Simulation summary

With BEEF-vdW, we obtain for PdSn2 (Pnnm) a unit cell volume of 144.3 Å³ and a number of atoms in the cell of 6.